Simulation summary

Q: What does r2SCAN+U give for RaLa₂Cr₂O₇ (I4/mmm, tetragonal)?
A: The hole effective mass in the ab plane is 2.4 m_e and the hole effective mass along the c axis is 18 m_e.

Task: estimate the r²SCAN result for Pd₂PtBi₂ (R3̄m, rhombohedral).
Answer: 6p-projected electron count per Bi site in the occupied bands 3.0 and band center ε_6p − E_F of occupied Bi states -3.57 eV

Task: estimate the r²SCAN result for VCo₂Pt₈ (C2/m, monoclinic).
Answer: density of states at the Fermi level with spin-orbit coupling 0.91 per eV per atom and cohesive energy with SOC 5.24 eV atom⁻¹

Q: What does PBEsol give for La4AlSiNO8 (P21/c) (remark: without LO-TO splitting)?
A: The highest phonon wavenumber at q = 0 (without LO–TO splitting) is 1045 cm^-1.